## La2MnPd3Sn4 [P-4m2]
DFT (r2SCAN) results
Poisson's ratio ν: 0.38
density: 8.14 g/cc
bulk modulus of elasticity: 91.1 GPa
vl: 3.91 km/s

## La₂RhGa₁₀ [I4/mmm, #139]
DFT (r2SCAN) results
Poisson's ratio ν: 0.32
density: 7.11 g/cc
bulk modulus of elasticity: 82.2 GPa

## SrPd₂SbAs [P4/nmm, #129]
DFT (r2SCAN) results
Poisson's ratio ν: 0.38
density: 7.58 g/cc
bulk modulus of elasticity: 89.0 GPa